DFT results

Formula, Symmetry, Case, Method, Remark, Result
Nb3Br7Cl, P3m1, -, HSE06 hybrid DFT, -, calculated single-layer band gap 1.20 eV
Fe7Si4O16, P21/c, -, r2SCAN+U, -, V/N 11.0 A^3/atom
Na2Sc2ThTe6, C2/m, -, r2SCAN+SOC, -, VB spin splitting 0.00 meV; coefficient α of the SOC-induced valence-band spin splitting 0.00 eV Å; spin-splitting energy ΔE (CB) 0.00 meV; k-linear conduction-band spin-splitting coefficient 0.00 eV Å
Zr3Rh2Au, P4/mmm, -, r2SCAN meta-GGA, -, single-crystal elastic constant C11 159 GPa; single-crystal elastic constant C12 158 GPa; single-crystal elastic constant C13 156 GPa; single-crystal elastic constant C33 195 GPa; single-crystal elastic constant C44 41.6 GPa; single-crystal elastic constant C66 41.8 GPa
Mg2ZnHgS4, P-42m, -, HSE06 hybrid DFT, -, V/N 22.7 A^3/atom
trigonal NiTe2(0001)/triclinic HfZrO4(101) [baddeleyite (-101)], -, -, r2SCAN+rVV10 with HSE06 band edges, this method failed a lab check: a barrier's change between two metals on one substrate, ΦBn 2.55 eV; ΦBp 2.81 eV
h-boron nitride, -, Ni_B center, r2SCAN+rVV10 with HSE06 band edges, -, no. of unpaired e⁻ (charge -1) 2; no. of unpaired e⁻ (charge -2) 1
Cs2TeS3, P21/c, -, r2SCAN+SOC, -, VB spin splitting 0.00 meV; coefficient α of the SOC-induced valence-band spin splitting 0.00 eV Å; spin-splitting energy ΔE (CB) 0.00 meV; k-linear conduction-band spin-splitting coefficient 0.00 eV Å
C12H20N14Ni, P-1, -, r2SCAN+rVV10, -, single-crystal elastic constant C44 14.7 GPa; single-crystal elastic constant C55 12.6 GPa; single-crystal elastic constant C66 6.2 GPa; single-crystal elastic constant C14 -5.7 GPa; single-crystal elastic constant C15 14.9 GPa; single-crystal elastic constant C16 3.2 GPa
ZrPtZn, Cmcm, -, r2SCAN meta-GGA, -, calculated energy gap 0.00 eV
SrLaAuSi3, Fmmm, -, r2SCAN meta-GGA, -, enthalpy of formation -0.80 eV atom⁻¹
Fddd RuAl2(101) on P4/mmm Ca3BN3(110), -, -, r2SCAN+rVV10 with HSE06 band edges, -, valence band offset Ev(RuAl2) − Ev(Ca3BN3) 1.27 eV; conduction band offset Ec(RuAl2) − Ec(Ca3BN3) 0.57 eV